DFT results

PBEsol predicts that NiFe (#166) has a unit-cell volume (hexagonal axes, Z = 3) of 64.51 Å³.

MS1 gives Ba2AgCu (#123) a unit-cell volume (4 atoms) of 129.2 Å³.

PBEsol gives RuNiSi4 (R-3m) a unit-cell volume (hexagonal axes) of 250.0 Å³ and a number of atoms in the cell of 18.

r²SCAN+rVV10 predicts that antiperovskite Y3AlC has a unit-cell volume (Z = 1) of 115.9 Å³.

HSE06 gives Al4PN3 (#221) a unit-cell volume of 82.43 Å³ and a number of formula units Z of 1.

PBE gives Li2CuO2 (#71) a unit-cell volume of 102.7 Å³ and a number of atoms in the cell of 10.

PBEsol predicts that LiNCO (#63) has a unit-cell volume of 171.5 Å³, a number of atoms in the cell of 16 and a volume per atom of 10.72 Å³.

r²SCAN gives Sr3Si2As4 (#15) a unit-cell volume of 975.6 Å³ and a number of formula units Z of 4.

LDA predicts that Zr2SiGe (Pmmm) has a unit-cell volume of 71.46 Å³ and a number of formula units Z of 1.

PBEsol predicts that EuAuSb (P63/mmc) has a unit-cell volume (6 atoms) of 152.1 Å³ and a volume per atom of 25.35 Å³.

PBE predicts that LiMnTe2 (P3m1) has a unit-cell volume of 121.9 Å³ and a number of formula units Z of 1.

HSE06 gives Rb2Eu2OTe2 (#139) a unit-cell volume (14 atoms) of 475.3 Å³.

MACE-MPA-0+D3(BJ) (machine-learned potential) predicts that AlSeH (P1) has a unit-cell volume of 119.9 Å³, a number of atoms in the cell of 6 and a volume per atom of 19.99 Å³.

MS2 gives vacancy-ordered double perovskite Rb2TeBr6 (#225) a unit-cell volume (Z = 4) of 1285 Å³.

PBE0 gives orthorhombic LaScO3 (#62) a unit-cell volume of 265.0 Å³ and a number of atoms in the cell of 20.

PET-OMAD-S (machine-learned potential) predicts that Na2ClBr (#38) has a unit-cell volume of 206.4 Å³ and a number of formula units Z of 2.